{"compound": "NaRaTiNbO6", "space_group": "F-43m", "method": "r²SCAN", "energy above hull [meV/atom]": 53, "cohesive energy [eV/atom]": 6.04, "density [g/cm³]": 6.30, "formation energy with spin-orbit coupling [eV/atom]": -2.973}
{"compound": "zircon-type yttrium chromate(V)", "method": "HSE06", "remark": "in its own antiferromagnetic order", "net moment [μB/atom]": 0.0}
{"compound": "Mn3P", "space_group": "#82", "system": "Mn and P on each other's sites, charge: 0", "method": "r²SCAN", "energy to exchange two nearby atoms [eV]": 2.17}
{"compound": "Cmcm ZrSi(001) on I41/amd BaCu2O2(100), fit 2", "method": "r2SCAN+rVV10", "shortest distance across [Å]": 2.00, "interface dipole [eV]": 1.17}